DFT results

compound; symmetry; method; remark; result
tetragonal barium carbonate; I41, No. 80; HSE06; -; "conventional cell volume 304.8 Å³; number of atoms in the cell 20; volume per atom 15.24 Å³"
cubic SnHfSrRaO6; F-43m, No. 216; r²SCAN; -; "conventional cell volume 569.6 Å³; number of atoms in the cell 40"
tetragonal intermetallic ScAu2Sn; P4/mmm, No. 123; AM05; -; "conventional cell volume (Z = 1) 76.16 Å³; volume per atom 19.04 Å³"
marcasite iron ditelluride; Pnnm, No. 58; PBEsol; -; conventional cell volume (Z = 2) 122.2 Å³
ZrSiC2; P3m1; PET-OMat-S (machine-learned potential); -; conventional cell volume (16 atoms) 215.7 Å³
cubic chromium mercury germanide (Cr6HgGe); Pm-3, No. 200; PET-OMat-S (machine-learned potential); -; "conventional cell volume (8 atoms) 103.6 Å³; volume per atom 12.96 Å³"
tetragonal RuRb3OF5; I4mm, No. 107; r²SCAN; -; conventional cell volume (20 atoms) 382.8 Å³
monoclinic Ba6NO3F2; C2/m, No. 12; SevenNet-0 (machine-learned potential); -; "conventional cell volume 559.3 Å³; number of formula units Z 2"
trigonal intermetallic Pu2TaRh9; P-3m1, No. 164; r²SCAN; doubtful: a missing or small moment may come from starting with too little spin, or none; "conventional cell volume 182.7 Å³; number of formula units Z 1"
zincospiroffite (Zn2Te3O8); -; LDA; -; "conventional cell volume 719.7 Å³; number of formula units Z 4"
Ta2RhCu; P4/mmm; PET-OMat-S (machine-learned potential); -; "conventional cell volume 62.09 Å³; number of formula units Z 1; volume per atom 15.52 Å³"
CsBaP7; P21/m; r2SCAN+rVV10; -; "conventional cell volume 536.9 Å³; number of atoms in the cell 18; volume per atom 29.83 Å³"
monoclinic cobalt hafnium zirconium silicide (Co6HfZr2Si6); C2/m, No. 12; PET-OMat-S (machine-learned potential); -; conventional cell volume (30 atoms) 404.7 Å³
Rb6AmO6; R-3; r²SCAN; -; "conventional cell volume (hexagonal axes) 838.1 Å³; number of formula units Z 3"
B2 CoGa; Pm-3m; r²SCAN; -; "conventional cell volume (2 atoms) 23.00 Å³; volume per atom 11.50 Å³"
YNbGe; I4/mmm; r²SCAN; -; "conventional cell volume 253.3 Å³; number of formula units Z 4"
monoclinic barium strontium calcium telluride (Ba3SrCa2Te6); C2/m, No. 12; r2SCAN+rVV10; -; "conventional cell volume 917.5 Å³; number of atoms in the cell 24; volume per atom 38.23 Å³"
tetragonal intermetallic RuRh3Pt4; P4/mmm, No. 123; HSE12; -; conventional cell volume (8 atoms) 115.5 Å³
AgInTe2; I-42d; PET-OMAD-S (machine-learned potential); -; "conventional cell volume (16 atoms) 530.6 Å³; volume per atom 33.16 Å³"
monoclinic silver hafnium fluoride (Ag3HfF7); Cm, No. 8; SevenNet-l3i5 (machine-learned potential); -; "conventional cell volume 352.6 Å³; number of formula units Z 2; volume per atom 16.03 Å³"
tetragonal intermetallic Ni2Al3; I4/mmm, No. 139; PBEsol; -; "conventional cell volume 124.8 Å³; number of formula units Z 2"
orthorhombic barium strontium sulfide (BaSr2S3); Immm, No. 71; r²SCAN; -; "conventional cell volume 353.7 Å³; number of formula units Z 2"
orthorhombic intermetallic La12MgCu5; Immm, No. 71; r²SCAN; -; "conventional cell volume 1095 Å³; number of atoms in the cell 36"
orthorhombic strontium yttrium copper sulfide (SrYCuS3); Cmcm, No. 63; HSE06; -; "conventional cell volume 524.2 Å³; number of formula units Z 4"